First-principles data

Compound	Space group	Method	Result
VRh4Zn2Ga	P4/mmm	r²SCAN	field gradient Vzz (V) 1.01 ×10²¹ V/m²; field gradient's asymmetry (V) 0.00; quadrupole coupling size (V) 1.28 MHz; highest NQR line (V) 0.273 MHz; field gradient Vzz (Rh) 3.28 ×10²¹ V/m²; field gradient's asymmetry (Rh) 0.73
tetragonal Y2TiTaSi2	P-4m2, tetragonal	r²SCAN	field gradient Vzz (Y) -3.77 ×10²¹ V/m²; field gradient's asymmetry (Y) 0.02; field gradient Vzz (Ti) 1.98 ×10²¹ V/m²; field gradient's asymmetry (Ti) 0.00; quadrupole coupling size (Ti) 11.8 MHz; highest NQR line (Ti) 2.53 MHz
orthorhombic YAgOS	Pcca, orthorhombic	r²SCAN	field gradient Vzz (Ag) -12.7 ×10²¹ V/m²; field gradient's asymmetry (Ag) 0.55; field gradient Vzz (Y) 7.90 ×10²¹ V/m²; field gradient's asymmetry (Y) 0.09; field gradient Vzz (O) 0.92 ×10²¹ V/m²; field gradient's asymmetry (O) 0.87
Y4CuAg	P4/mmm	r²SCAN	field gradient Vzz (Cu) -0.26 ×10²¹ V/m²; field gradient's asymmetry (Cu) 0.00; quadrupole coupling size (Cu) 1.36 MHz; highest NQR line (Cu) 0.679 MHz; field gradient Vzz (Ag) -1.68 ×10²¹ V/m²; field gradient's asymmetry (Ag) 0.00
monoclinic SnH2I2	C2/m, monoclinic	r2SCAN+rVV10	field gradient Vzz (Sn) -9.82 ×10²¹ V/m²; field gradient's asymmetry (Sn) 0.48; field gradient Vzz (I) -36.0 ×10²¹ V/m²; field gradient's asymmetry (I) 0.92; quadrupole coupling size (I) 598 MHz; highest NQR line (I) 160 MHz
triclinic AcB2O4I	P-1, triclinic	r²SCAN	field gradient Vzz (Ac) -21.9 ×10²¹ V/m²; field gradient's asymmetry (Ac) 0.57; field gradient Vzz (I) 15.3 ×10²¹ V/m²; field gradient's asymmetry (I) 0.90; quadrupole coupling size (I) 254 MHz; highest NQR line (I) 68.4 MHz
triclinic C12H16N2O	P-1, triclinic	r2SCAN+rVV10	field gradient Vzz (O) -15.5 ×10²¹ V/m²; field gradient's asymmetry (O) 0.19; quadrupole coupling size (O) 9.59 MHz; highest NQR line (O) 2.86 MHz
rhombohedral CaMn4S8	R-3m, rhombohedral	r²SCAN	field gradient Vzz (Ca) -2.92 ×10²¹ V/m²; field gradient's asymmetry (Ca) 0.00; quadrupole coupling size (Ca) 2.88 MHz; highest NQR line (Ca) 0.617 MHz